{"formula": "Nd2Co3Al9", "sg": "Cmcm", "xc": "DFT-r2SCAN", "enthalpy of formation [eV atom⁻¹]": -0.49}
{"formula": "CrGeOS", "sg": "Imm2", "xc": "r²SCAN+rVV10", "enthalpy of formation [eV atom⁻¹]": -0.87}
{"formula": "MgRu2Al3", "sg": "P4/mmm", "xc": "MACE-MPA-0 (machine-learned potential)", "enthalpy of formation [eV atom⁻¹]": -0.50}
{"formula": "Ti4C3O", "sg": "Cmmm", "xc": "DFT-PBEsol", "enthalpy of formation [eV atom⁻¹]": -1.43}
{"formula": "K2CaCd2S4", "sg": "C2/m", "xc": "r²SCAN+rVV10", "enthalpy of formation [eV atom⁻¹]": -1.37}
{"formula": "TiB", "sg": "Cmcm", "xc": "DFT-HSE06", "remark": "doubtful: it includes the strain energy of another functional's geometry", "enthalpy of formation [eV atom⁻¹]": -0.93, "observed": "TiB (orthorhombic, Pnma): formation enthalpy = -0.8302 eV/atom (298 K)"}
{"formula": "NbWRu2Co2", "sg": "Imm2", "xc": "DFT-HSE06", "enthalpy of formation [eV atom⁻¹]": 0.05}
{"formula": "CoBrF", "sg": "C2/m", "xc": "r²SCAN+U+rVV10", "enthalpy of formation [eV atom⁻¹]": -1.45}
{"formula": "HfPtNiAl", "sg": "F-43m", "xc": "MS-PBEl", "enthalpy of formation [eV atom⁻¹]": -0.89}
{"formula": "Sr2ScBiO6", "sg": "I4/m", "xc": "DFT-r2SCAN", "enthalpy of formation [eV atom⁻¹]": -2.67}
{"formula": "YIrGe2", "sg": "Immm", "xc": "DFT-r2SCAN", "enthalpy of formation [eV atom⁻¹]": -0.88}
{"formula": "Nb3AlB8", "sg": "P6/mmm", "xc": "DFT-r2SCAN", "enthalpy of formation [eV atom⁻¹]": -0.57}